- KDyS2(10-14)/CsBr(110) heterointerface: r²SCAN+rVV10 with HSE06 band edges (remark: 4f levels left out) valence offset (film less substrate) 1.38 eV, conduction offset (film less substrate) -1.03 eV